Computed values

Crystal  Space group  Theory  Result
tetragonal Mo7Ti  P4/mmm  DFT (PBEsol)  unit cell volume (8 atoms) 122.2 Å³
AgCu15Al16Se24S8  P1  B3LYP  unit cell volume (Z = 1) 1419 Å³; volume per atom 22.17 Å³
tetragonal CCo2FeSc  P4/mmm  DFT (r2SCAN)  unit cell volume 55.28 Å³; number of atoms in the cell 5
tetragonal CaCdMg2Se4  I4/mmm  DFT (PBEsol)  unit cell volume 356.5 Å³; number of formula units Z 2
cubic H3Mg3N  Pm-3m  DFT (PBEsol)  unit cell volume 73.52 Å³; number of formula units Z 1; volume per atom 10.50 Å³
cubic AlCuNbNi  F-43m  MACE-MPA-0 (machine-learned potential)  unit cell volume 220.4 Å³; number of formula units Z 4
SrCaSn  Pnma  DFT (PBEsol)  unit cell volume 405.4 Å³; number of formula units Z 4; volume per atom 33.78 Å³
trigonal AlGa2In3P6  P31m  GFN1-xTB (tight binding)  unit cell volume (Z = 1) 287.4 Å³; volume per atom 23.95 Å³